Calculated properties

Within PET-MAD, harmonic, at constant volume, on a structure that the potential relaxed and DFT didn't, YAu3O6 in Pmmn, No. 59 is found to have a harmonic heat capacity at 298 K by a learned potential of 192 J/(mol K). Within PET-MAD, harmonic, at constant volume, on a structure that the potential relaxed and DFT didn't, ZrB3 in P-3m1, No. 164 is found to have a harmonic heat capacity at 298 K by a learned potential of 61.6 J/(mol K). Sn2WO4 in Pnc2, No. 30 was studied in PET-MAD, harmonic, at constant volume, on a structure that the potential relaxed and DFT didn't, where its harmonic heat capacity at 298 K by a learned potential equals 144.2 J/(mol K). Within a learned potential, harmonic, at constant volume, without any electrons' part, on a structure that the potential relaxed and DFT didn't, TiIrGe in Pnma, No. 62 (element: Ir) is found to have a harmonic heat capacity at 298 K by a learned potential of 69.6 J/(mol K). SnIrTeSe6 in P-31c, No. 163 was studied in PET-MAD, harmonic, at constant volume, on a structure that the potential relaxed and DFT didn't, where its harmonic heat capacity at 298 K by a learned potential equals 216.0 J/(mol K). Sr3SnOSe4 in Pca21 was studied in PET-MAD, harmonic, at constant volume, on a structure that the potential relaxed and DFT didn't, where its harmonic heat capacity at 298 K by a learned potential equals 211.5 J/(mol K). Within PET-MAD, harmonic, at constant volume, on a structure that the potential relaxed and DFT didn't, SrRu2O4 in I4_1/amd, No. 141 is found to have a harmonic heat capacity at 298 K by a learned potential of 139.3 J/(mol K). Within PET-OMat, harmonic, at constant volume, on a structure that the potential relaxed and DFT didn't, NiAu2ZrO4 in Pm, No. 6 is found to have a harmonic heat capacity at 298 K by a learned potential of 164.8 J/(mol K). YZn12 in I4/mmm, No. 139 (element: Y) was studied in a learned potential, harmonic, at constant volume, without any electrons' part, on a structure that the potential relaxed and DFT didn't, where its harmonic heat capacity at 298 K by a learned potential equals 312 J/(mol K). Zr11Al7 in P-31m, No. 162 was studied in a learned potential, harmonic, at constant volume, without any electrons' part, on a structure that the potential relaxed and DFT didn't, where its harmonic heat capacity at 298 K by a learned potential equals 414 J/(mol K). Sr4ZnO5 in Pca21 was studied in PET-MAD, harmonic, at constant volume, on a structure that the potential relaxed and DFT didn't, where its harmonic heat capacity at 298 K by a learned potential equals 219 J/(mol K). ScInTe3 in R3m, No. 160 was studied in a learned potential, harmonic, at constant volume, on a structure that the potential relaxed and DFT didn't, where its harmonic heat capacity at 298 K by a learned potential equals 120.0 J/(mol K). Within PET-MAD, harmonic, at constant volume, on a structure that the potential relaxed and DFT didn't, Mg2SnPBr3 in P-3m1 is found to have a harmonic heat capacity at 298 K by a learned potential of 165.2 J/(mol K). Within PET-OMat, harmonic, at constant volume, on a structure that the potential relaxed and DFT didn't, YVCo3 in Pmmn, No. 59 is found to have a harmonic heat capacity at 298 K by a learned potential of 117.0 J/(mol K). c-boron nitride (BN) was studied in a learned potential, harmonic, at constant volume, without any electrons' part, on a structure that the potential relaxed and DFT didn't, where its harmonic heat capacity at 298 K by a learned potential equals 15.2 J/(mol K). As measured, it has a heat capacity of 15.97 J/(mol K) (cubic (zincblende), 300 K). Within PET-MAD, harmonic, at constant volume, on a structure that the potential relaxed and DFT didn't, InAl2TiO6 in R32, No. 155 is found to have a harmonic heat capacity at 298 K by a learned potential of 177 J/(mol K). Sr3VSb3 in C2/m, No. 12 was studied in PET-OMat, harmonic, at constant volume, on a structure that the potential relaxed and DFT didn't, where its harmonic heat capacity at 298 K by a learned potential equals 170.1 J/(mol K). Within PET-MAD, harmonic, at constant volume, on a structure that the potential relaxed and DFT didn't, Ca3Zr4As3 in Cmcm, No. 63 is found to have a harmonic heat capacity at 298 K by a learned potential of 238 J/(mol K). Within PET-MAD, harmonic, at constant volume, on a structure that the potential relaxed and DFT didn't, Y2Zn2O5 in Pnma, No. 62 is found to have a harmonic heat capacity at 298 K by a learned potential of 180.9 J/(mol K). Within a learned potential, harmonic, at constant volume, without any electrons' part, on a structure that the potential relaxed and DFT didn't, calcium sulphate (CaSO4) in I4_1/amd, No. 141 is found to have a harmonic heat capacity at 298 K by a learned potential of 96.0 J/(mol K). In the lab, CaSO4 (anhydrite, Cmcm) shows a heat capacity of 97.65 J/(mol K) (298 K). Within PET-OMat, harmonic, at constant volume, on a structure that the potential relaxed and DFT didn't, Y2HfSi in Pbcm is found to have a harmonic heat capacity at 298 K by a learned potential of 95.2 J/(mol K). PtGa2SiS6 in P-1, No. 2 was studied in PET-MAD, harmonic, at constant volume, on a structure that the potential relaxed and DFT didn't, where its harmonic heat capacity at 298 K by a learned potential equals 217 J/(mol K). Within PET-MAD, harmonic, at constant volume, on a structure that the potential relaxed and DFT didn't, MgHf3Mo in P3, No. 143 is found to have a harmonic heat capacity at 298 K by a learned potential of 120.0 J/(mol K). Within a learned potential, harmonic, at constant volume, without any electrons' part, on a structure that the potential relaxed and DFT didn't, LuCo2Si2 in I4/mmm, No. 139 is found to have a harmonic heat capacity at 298 K by a learned potential of 107.5 J/(mol K).